First-principles data

GaBAs2 (space group #115) was studied in DFT (PBE), where its volume of the conventional unit cell (Z = 1) equals 75.53 Å³. Within WC, L12 Au3Cu is found to have a volume of the conventional unit cell of 63.94 Å³ and a number of formula units Z of 1. Ga3AlAs2Bi2 (space group #156) was studied in DFT (PBEsol), where its volume of the conventional unit cell (8 atoms) equals 215.8 Å³. AlB2PAs2 (space group P3m1) was studied in r2SCAN meta-GGA, where its volume of the conventional unit cell (Z = 1) equals 95.55 Å³. Within r2SCAN meta-GGA, MgAg2Sn (space group P4/mmm) is found to have a volume of the conventional unit cell of 77.72 Å³ and a number of atoms in the cell of 4. K4HgAs2 (space group R-3m) was studied in DFT (PBEsol), where its volume of the conventional unit cell (hexagonal axes, Z = 3) equals 783.4 Å³. Within r²SCAN+rVV10, MgBe2Cl6 (space group #21) is found to have a volume of the conventional unit cell of 395.6 Å³ and a number of formula units Z of 2. MgBiS2I (space group #12) was studied in PET-OMat-S (machine-learned potential), where its volume of the conventional unit cell (Z = 4) equals 528.3 Å³. Within r2SCAN meta-GGA, Cu10Fe2Sb4S13 (space group I-42m) is found to have a volume of the conventional unit cell (Z = 2) of 1105 Å³. palladous bromide (PdBr2) (space group #205) was studied in r2SCAN meta-GGA, where its volume of the conventional unit cell equals 275.1 Å³, its number of formula units Z equals 4 and its volume per atom equals 22.92 Å³. Within r2SCAN meta-GGA, GaIr2O6 (space group P321) is found to have a volume of the conventional unit cell of 275.4 Å³ and a number of atoms in the cell of 27. Within PW91, InGa2P2As (space group #156) is found to have a volume of the conventional unit cell (Z = 1) of 141.9 Å³. KOsCa2O6 (space group #225) was studied in r2SCAN meta-GGA, where its volume of the conventional unit cell equals 590.6 Å³, its number of formula units Z equals 4 and its volume per atom equals 14.77 Å³. CsAgZnGeP4 (space group I-4) was studied in r²SCAN+rVV10, where its volume of the conventional unit cell equals 394.4 Å³, its number of atoms in the cell equals 16 and its volume per atom equals 24.65 Å³. Within PET-OMat-S (machine-learned potential), DyCeFe2Si2 (space group P4mm) is found to have a volume of the conventional unit cell (6 atoms) of 107.0 Å³. Within r2SCAN meta-GGA, dimagnesium silicide (Mg2Si) (space group #225) is found to have a volume of the conventional unit cell (12 atoms) of 253.4 Å³. elemental sulfur (S) (space group #15) was studied in HSE06+D3, where its volume of the conventional unit cell (64 atoms) equals 1526 Å³ and its volume per atom equals 23.84 Å³. Within r2SCAN meta-GGA, Ho2OsB6 (space group #55) is found to have a volume of the conventional unit cell (36 atoms) of 380.2 Å³. Within PET-OMat-S (machine-learned potential), fcc titanium is found to have a volume of the conventional unit cell (4 atoms) of 68.94 Å³. ruthenium diboride (RuB2) (space group #194) was studied in r2SCAN meta-GGA, where its volume of the conventional unit cell equals 106.8 Å³ and its number of atoms in the cell equals 12. Pd2Al (space group #62) was studied in PET-OMATPES (a learned potential that was trained on r²SCAN), at its own relaxed structure and not DFT's, where its volume of the conventional unit cell equals 172.4 Å³ and its number of atoms in the cell equals 12. TmPd2Ge (space group #62) was studied in r2SCAN meta-GGA, where its volume of the conventional unit cell (16 atoms) equals 283.5 Å³. Within PET-MAD-S 1.6 (machine-learned potential), SnSi3Ge2C2 (space group Cm) is found to have a volume of the conventional unit cell of 264.1 Å³ and a number of formula units Z of 2. Within r²SCAN+SOC, Nb2TaMo (space group #12) is found to have a volume of the conventional unit cell (8 atoms) of 138.4 Å³ and a volume per atom of 17.31 Å³. ZnCrTiSe3S (space group #129) was studied in r²SCAN+rVV10, where its volume of the conventional unit cell equals 277.2 Å³ and its number of formula units Z equals 2. hexagonal strontium nickelate (space group #194) was studied in PET-MAD-S 1.6 (machine-learned potential), where its volume of the conventional unit cell (Z = 2) equals 119.1 Å³. TaRhNi (space group #194) was studied in HSE06 hybrid DFT, where its volume of the conventional unit cell equals 82.21 Å³ and its number of atoms in the cell equals 6. Within DFT (PBEsol), Na2Zn2AsP (space group P-6m2) is found to have a volume of the conventional unit cell (6 atoms) of 123.5 Å³ and a volume per atom of 20.59 Å³. HfTiV4 (space group #216) was studied in PET-OMat-S (machine-learned potential), where its volume of the conventional unit cell (24 atoms) equals 375.5 Å³. RbPdIO6 (space group #149) was studied in r2SCAN meta-GGA, where its volume of the conventional unit cell equals 147.7 Å³, its number of formula units Z equals 1 and its volume per atom equals 16.41 Å³. CaGa2Bi2O7 (space group #155) was studied in DFT (PBEsol), where its volume of the conventional unit cell (hexagonal axes, 36 atoms) equals 579.8 Å³. Within r²SCAN+rVV10, Th2InSb (space group #166) is found to have a volume of the conventional unit cell (hexagonal axes, 12 atoms) of 388.4 Å³.